Simulation summary

- NiAl in #59: DFT (PBEsol) conventional cell volume 142.5 Å³, number of formula units Z 6
- La6Zr3N10 in #12: DFT (r2SCAN) cell volume (Z = 2) 639.9 Å³
- antifluorite Be2C: DFT-LDA volume of the conventional unit cell 77.76 Å³, number of formula units Z 4
- MgGa2GeN4 in #121: DFT (r2SCAN) volume of the unit cell 184.4 Å³, number of atoms in the cell 16
- Sc8CoNi2 in #12: r2SCAN+rVV10 unit-cell volume 422.8 Å³, number of atoms in the cell 22, volume per atom 19.22 Å³
- cubic LaH3: DFT (r2SCAN) conventional cell volume (Z = 4) 173.0 Å³, volume per atom 10.81 Å³
- Rh6PbGe in #187: DFT (PBE) unit-cell volume (8 atoms) 123.0 Å³, volume per atom 15.38 Å³
- Zr2TiN3 in #190: DFT (PBEsol) volume of the conventional unit cell 143.4 Å³, number of formula units Z 2
- SrCaCu2 in #225: hybrid DFT (HSE06) conventional cell volume (16 atoms) 414.9 Å³
- NdZrH4 in #141: DFT (r2SCAN) unit cell volume 268.3 Å³, number of formula units Z 4, volume per atom 11.18 Å³
- Cd3Hg2Se5 in #44: DFT (PBEsol) cell volume V 571.0 Å³, number of atoms in the cell 20
- YGeSbO6 in #8: hybrid DFT (HSE06) unit cell volume (Z = 2) 227.2 Å³
- chalcopyrite ZnSiP2 in I-42d: HSE06+D3 unit cell volume (16 atoms) 294.6 Å³
- Mg5FeNi2O8 in P4/mmm: r2SCAN+rVV10 (remark: not the ground state) conventional cell volume (16 atoms) 148.6 Å³, volume per atom 9.288 Å³
- In2GaAlP4 in #156: PET-OMat-S (machine-learned potential) cell volume (8 atoms) 188.7 Å³
- CaAuSb in P63/mmc: DFT (r2SCAN) unit cell volume 153.8 Å³, number of atoms in the cell 6
- MgHg2Zn2Se5 in #119: r2SCAN+rVV10 volume of the unit cell 512.3 Å³, number of formula units Z 2
- Pb2Ca2SbBiS in #107: hybrid DFT (HSE06) unit-cell volume 452.7 Å³, number of atoms in the cell 14
- LiTaNb2 in #67: DFT (r2SCAN) volume of the unit cell (Z = 4) 293.4 Å³, volume per atom 18.34 Å³
- ScCu4Sn in #216: r2SCAN+SOC cell volume (24 atoms) 349.1 Å³, volume per atom 14.54 Å³
- Lu2I2Br in #12: r2SCAN+D4 unit cell volume 652.8 Å³, number of formula units Z 4
- antifluorite Li2Se in Fm-3m: DFT (r2SCAN) unit cell volume (Z = 4) 214.3 Å³
- BaAl2O4 in #40: DFT-LDA cell volume 398.4 Å³, number of formula units Z 4, volume per atom 14.23 Å³
- Hf2Ni6Pt in #12: DFT (r2SCAN) unit cell volume 237.1 Å³, number of atoms in the cell 18, volume per atom 13.17 Å³